{"formula": "metaboric acid (HBO2)", "sg": "Pmn21", "xc": "HSE06 hybrid DFT", "cell volume V [Å³]": 52.64, "number of atoms in the cell": 8}
{"formula": "BaPdAgIn", "sg": "R3m", "xc": "DFT (PBEsol)", "cell volume V (hexagonal axes, Z = 3) [Å³]": 316.2}